| crystal | symmetry | functional | result |
|---|---|---|---|
| Cu2MgAl2Te5 | C2 | r2SCAN with spin-orbit coupling | conduction-band-edge spin splitting calculated with r²SCAN 0.000 meV; r²SCAN conduction-band-edge Rashba constant 0.04 eV Å; valley splitting energy at the top of the valence band with the r2SCAN meta-GGA 0.000 meV |
| Nowotny–Juza LiZnAs | - | r2SCAN with spin-orbit coupling | conduction-band-edge spin splitting calculated with r²SCAN 0.000 meV; VBM spin splitting (r2SCAN) 0.000 meV; split-off energy Δ0 at the VBM in r²SCAN 0.280 eV; r2SCAN k-linear spin-splitting coefficient at the CBM 0.00 eV Å; valley splitting energy at the top of the valence band with the r2SCAN meta-GGA 0.000 meV |
| AuSiP | R3m | r2SCAN with spin-orbit coupling | conduction-band-edge spin splitting calculated with r²SCAN 88 meV; single-axis spin fraction at the valence band edge in r²SCAN 85 %; VBM spin splitting (r2SCAN) 16 meV; αR (VBM, r2SCAN) 0.23 eV Å; valley splitting energy at the top of the valence band with the r2SCAN meta-GGA 0.000 meV |
| vacancy-ordered double perovskite Cs2PtI6 | - | r2SCAN with spin-orbit coupling | conduction-band-edge spin splitting calculated with r²SCAN 0.000 meV; VBM spin splitting (r2SCAN) 0.000 meV; r2SCAN k-linear spin-splitting coefficient at the CBM 0.00 eV Å; linear spin-splitting coefficient at the valence band maximum (r2SCAN) 0.00 eV Å |
| KHgF3 | R3c | r2SCAN with spin-orbit coupling | conduction-band-edge spin splitting calculated with r²SCAN 0.000 meV; VBM spin splitting (r2SCAN) 5 meV; r²SCAN conduction-band-edge Rashba constant 0.00 eV Å; αR (VBM, r2SCAN) 0.11 eV Å; valley splitting energy at the top of the valence band with the r2SCAN meta-GGA 0.000 meV |
| RbLaMg7As6 | R3 | r2SCAN with spin-orbit coupling | conduction-band-edge spin splitting calculated with r²SCAN 0.000 meV; r²SCAN conduction-band-edge Rashba constant 0.01 eV Å; valley splitting energy at the top of the valence band with the r2SCAN meta-GGA 0.000 meV |
| cubic Na3SbSe4 | - | r2SCAN with spin-orbit coupling | conduction-band-edge spin splitting calculated with r²SCAN 0.000 meV; VBM spin splitting (r2SCAN) 1 meV; split-off energy Δ0 at the VBM in r²SCAN 0.219 eV; r2SCAN k-linear spin-splitting coefficient at the CBM 0.00 eV Å; valley splitting energy at the top of the valence band with the r2SCAN meta-GGA 0.000 meV |